{"compound": "ZrV₂Te₆ (zirconium vanadium telluride)", "space_group": "C2/m, #12", "method": "r2SCAN+rVV10", "Vzz at the Zr nucleus [×10²¹ V/m²]": -5.71, "electric field gradient asymmetry η at the zirconium nucleus": 0.65, "Zr quadrupolar coupling magnitude [MHz]": 24.3, "highest-frequency Zr NQR line [MHz]": 6.81, "Vzz at the V nucleus [×10²¹ V/m²]": 4.36, "electric field gradient asymmetry η at the vanadium nucleus": 0.85}
{"compound": "Ba-Rh-Pd-Ag compound Ba₆Rh₂PdAg", "space_group": "R3, #146", "method": "DFT (r2SCAN)", "average Bader charge of Ba [e]": 1.03, "average Bader charge of Rh [e]": -1.74, "average Bader charge of Pd [e]": -1.50, "average Bader charge of Ag [e]": -1.21}
{"compound": "Li-Ca-Al compound Li₂Ca₃Al", "space_group": "P-3m1, #164", "method": "DFT (r2SCAN)", "ρλ along the worst axis [×10⁻¹⁶ Ω m²]": 28.2}
{"compound": "Ba₅Bi₃O (barium bismuth oxide)", "space_group": "I4/mcm, #140", "method": "r2SCAN+rVV10", "magnetization M [Bohr magnetons per atom]": 0.0}